r²SCAN gives Mg8RhAg2 [Immm] a plasma frequency of 5.19 eV, a rms Fermi velocity of 8.15 ×10⁵ m/s, a resistivity times mean free path of 15.5 ×10⁻¹⁶ Ω m², a lowest plasma frequency of 4.11 eV, a highest plasma frequency of 6.23 eV and a resistivity times mean free path along best axis of 11.2 ×10⁻¹⁶ Ω m².
r²SCAN gives Ge4HfNi4Sc2 [No. 71] a plasma frequency of 2.70 eV, a rms Fermi velocity of 2.47 ×10⁵ m/s, a resistivity times mean free path of 19.3 ×10⁻¹⁶ Ω m², a lowest plasma frequency of 2.29 eV, a highest plasma frequency of 3.04 eV and a resistivity times mean free path along best axis of 15.9 ×10⁻¹⁶ Ω m².